Calculated properties

Within r2SCAN+rVV10, potassium trihydrogen selenite [Pbcn] is found to have a DOS effective mass m*_DOS (holes) of 8.4 m0, a valence band effective density of states Nv at room temperature of 6.1e+20 cm⁻³ and a ΔE(VB1–VB2) of 0.00 eV.